When the L12 ScPt3 (100) surface (terminated by half a layer of Pt, with ScPt beneath) is calculated with r2SCAN, the perpendicular relaxation of the outermost platinum atoms away from the slab's central plane is -0.23 Å.

When ScTi3O in Pm-3m is calculated with r2SCAN, the density is 4.47 g/cm3, the ΔE vs. competing phases is 220 meV atom⁻¹, the cohesive energy of the solid is 5.25 eV atom⁻¹ and the DOS at the Fermi level is 1.01 per eV per atom.

We ran r2SCAN on YZr2Cu6 in P6/mmm and found that its elastic stiffness C11 is 190 GPa, its elastic stiffness C12 is 115 GPa, its elastic stiffness C13 is 85.0 GPa, its elastic stiffness C33 is 112 GPa and its elastic stiffness C44 is 35.2 GPa.

We ran r2SCAN on Ba2Ru3O10 in C2/m and found that its shear modulus is 54 GPa and its elastic modulus (E) is 139 GPa.

We ran r2SCAN+rVV10 with HSE06 band edges on a fluorine-on-tellurium substitution in ordered Cd0.5Zn0.5Te in P-4m2 and found that its (1−/1+) defect level above the top of the valence band is 1.02 eV and its (1−/1+) defect level below the bottom of the conduction band is 0.80 eV.

We ran r2SCAN+rVV10 on RuS in P4/nmm and found that its Re ε_r at 633 nm wavelength is 15 and its imaginary dielectric function ε_2(633 nm) is 13.

When Ba2GaSbO6 in Fm-3m is calculated with HSE06, the min. optical phonon freq. at Γ (imag. as negative) is 131.4 cm^-1.

As measured, In0.5Ga0.5P (R3m) has a band gap of 1.8 eV (CuPt-ordered, 298 K, spontaneously ordered sample, approximate value). We ran G0W0 with spin-orbit coupling on CuPt-ordered In0.5Ga0.5P and found that its computed E_gap is 1.61 eV.

When MoTc6C in R-3 is calculated with r2SCAN, the net spin moment is 0.00 μ_B/atom.

When Pd2AgBi in P4/mmm is calculated with r2SCAN, the average interband ε₂ between 800 and 2500 nm is 38.

When TmBi2O4Br in P4/mmm (temperature: 600 K) is calculated with r2SCAN, the grain-interior phonon thermal conductivity parallel to a at 100 nm grain size is 3.5 W m⁻¹ K⁻¹, the κ_L ∥ b (within one 100 nm grain) is 3.5 W m⁻¹ K⁻¹ and the intragrain lattice thermal conductivity along c for a grain size of 100 nm is 0.59 W m⁻¹ K⁻¹.

We ran r2SCAN on CaZr2Ir2 in I4/mmm and found that its min. optical phonon freq. at Γ (imag. as negative) is 98.80 cm^-1.

We ran HSE06 on Mg3S2Te in P-3m1 (-2% uniaxial strain along [11-20]) and found that its volume per atom is 19.9 Å³/atom.

When valence-band holes in AgCuGa2Te2Se2 in C2 is calculated with r2SCAN with spin–orbit coupling (remark: The undoped crystal's own electrons and holes change the coefficient by 10 μV/K or more up to 10¹⁸ per cm³ at 600 K and up to 10¹⁹ at 900 K, and the second set's often at heavier doping and lower temperature too. Those values, of which some even have their sign reversed, hang on the gap, and on giving electrons and holes the same relaxation time. r2SCAN usually makes a gap too narrow. HSE06 gives these bands a gap of 1.07 eV), the max. power factor/τ (Seebeck magnitude ≥ 100 μV/K, T = 300 K) is 6.1 ×10¹⁰ W/(m K² s) and the max. power factor/τ (Seebeck magnitude ≥ 100 μV/K, T = 600 K) is 25 ×10¹⁰ W/(m K² s).

We ran r2SCAN on InSn3 in P21/m and found that its mean atoms-in-molecules (AIM) charge on In is 0.17 e and its mean atoms-in-molecules (AIM) charge on Sn is -0.06 e.

We ran r2SCAN+rVV10 on the K2Na(CO3)(HCO3)·2H2O (001) surface in Pnma (H-terminated, with 2 O beneath) and found that its γ_surf is 0.49 J m-2.

When the (100) surface of TeF4 in P212121 (ending in F over F and TeF) is calculated with r2SCAN+rVV10, the perpendicular relaxation of the outermost fluorine atoms away from the slab's central plane is 0.08 Å.

We ran PBEsol on MgLaAgGe2 in F222 and found that its near-Fermi-level density of states (DOS, window half-width ≈ 0.4 eV) is 0.447 states/eV per atom and its Γ-point frequency of the computational cell's topmost phonon branch is 268.6 cm^-1.

In the lab, Ni on ZrO2 shows a Schottky barrier for electrons of 3.2 eV (ALD film on (100) Si, internal photoemission). When the ZrO2 (001) (tetragonal zirconia structure)/Ni (111) interface is calculated with r2SCAN+rVV10 with HSE06 band edges, the n-type SBH is 1.40 eV.

We ran r2SCAN on Hf6MnP2 in P-62m and found that its DOS at the Fermi level is 0.51 per eV per atom.

We ran r2SCAN+rVV10 on the (021) surface of HfTe5 in Cmcm (ending in half a plane of Te over half a plane of Te and Te) and found that its azimuthally averaged tensile surface stress is 0.3 N/m.

We ran r2SCAN on Ac3Os in R-3c and found that its net spin moment is 0.00 μ_B/atom.

When InS in P63/mmc (temperature: 300 K) is calculated with r2SCAN+rVV10, the median v_g of heat-carrying phonons along the κ_max direction is 1.5 km/s and the median phonon lifetime (heat-carrying modes, κ_max direction) is 35 ps.

When a niobium-on-hafnium substitution in Rb2Ag2HfS4 in C222 (substitution level 1/4) is calculated with HSE06, the a-axis lattice constant is 6.136 Å, the b lattice parameter is 13.62 Å, the length of lattice vector c is 6.103 Å, the mean distance between the dopant and its 4 nearest neighbours is 2.356 Å and the volume change per atom is -0.333 %.

When BaCaSn in Pnma is calculated with full matrix elements in PBEsol, on HSE06's bands, the μ_e from full e–ph matrix elements is 240 cm²/(V s) and the hole mobility calculated with full matrix elements is 40 cm²/(V s).

When Mg3In2Sn in Cmmm is calculated with r2SCAN, the DOS at the Fermi level is 0.36 per eV per atom.

When Cs3Sr2Br4Cl3 in Imm2 is calculated with r2SCAN+rVV10, the electron band mass is 0.41 m_0.

When MgRh2Sn in Fm-3m is calculated with r2SCAN, the mean atoms-in-molecules (AIM) charge on Mg is 1.62 e, the mean atoms-in-molecules (AIM) charge on Rh is -1.07 e and the mean atoms-in-molecules (AIM) charge on Sn is 0.52 e.

When inverse spinel NiFe2O4 in Imma (geometry optimized at the r²SCAN+U level) is calculated with r2SCANh, the computed E_gap is 2.05 eV.

We ran r2SCAN on Ca3Pd2Zn7 in R-3m and found that its volume-normalised absorption cross-section of a small spherical particle in water over 400–700 nm is 29 μm²/μm³ and its volume-normalised absorption cross-section of a small spherical particle in water over 700–1350 nm is 3.2 μm²/μm³.

When Ca6Ag2Sn7 in C2/m is calculated with r2SCAN, the mean atoms-in-molecules (AIM) charge on Ca is 1.38 e, the mean atoms-in-molecules (AIM) charge on Ag is -0.69 e and the mean atoms-in-molecules (AIM) charge on Sn is -0.99 e.

When BaEuCu2Se2F2 in P4mm is calculated with PBEsol, the net spin moment is 0.87 μ_B/atom.